Calculated properties

PbTiO3(100) (P2/c, no. 13), top layer a half-occupied layer of Pb, then O by r²SCAN → surface energy σ 0.6 J/m²
CsCl-type ZrZn(221) by r²SCAN → surface energy σ 2.0 J/m²
Sc12Ti5N18 (P-1), (212) surface by r²SCAN → surface energy σ 1.3 J/m²
NaYB8(100) (Cmmm, no. 65) by r²SCAN → surface energy σ 1.8 J/m²
Rh5Ge3(041) (Pbam, no. 55) by r²SCAN → surface energy σ 1.6 J/m²
TaMnAl(011) (Imma, no. 74) by r²SCAN → surface energy σ 2.4 J/m²
Cs2ZrF6(10-10) (P-3m1, no. 164) by r²SCAN → surface energy σ 0.2 J/m²
TiAuAl2 (P4/mmm), (100) surface by r2SCAN+rVV10 → surface energy σ 2.0 J/m²
Cs3SbS3(310) (P2_13, no. 198) by r2SCAN+rVV10 (remark: perhaps lowered by a distortion) → surface energy σ 0.3 J/m²
Ni15RhSi8O32(11-1) (P-1, no. 2), alternative termination by r2SCAN+U (remark: may be polar) → surface energy σ 1.8 J/m²
EuZn5(21-30) (P6/mmm, no. 191) by r2SCAN+rVV10 → surface energy σ 1.4 J/m²
Ti2VSn(110) (P4/mmm, no. 123), d_slab = 7.0 Å by PET-OMat-S (machine-learned potential) → surface energy σ 1.5 J/m²
Tl2LaBr5(001) (Pnma, no. 62) by r²SCAN → surface energy σ 0.2 J/m²
HfRe (Fd-3m), (110) surface by PBEsol → surface energy σ 2.4 J/m²
HfZrC(110) (Imma, no. 74) by r²SCAN → surface energy σ 1.9 J/m²
Tl2SrTiSe4(001) (P2_12_12, no. 18) by r2SCAN+rVV10 → surface energy σ 0.3 J/m²